{"compound": "C5H15B10IO2", "space_group": "P-1", "method": "r²SCAN+rVV10", "energy above the convex hull [meV per atom]": 225, "cohesive energy E_c [eV atom⁻¹]": 4.59, "mass per unit volume [g/cm3]": 1.72, "ΔH_f (incl. SOC) [eV atom⁻¹]": -0.234}
{"compound": "Ba2SiP2", "space_group": "P21/c", "method": "r²SCAN+rVV10", "energy above the convex hull [meV per atom]": 0.0, "cohesive energy E_c [eV atom⁻¹]": 4.39, "mass per unit volume [g/cm3]": 4.20}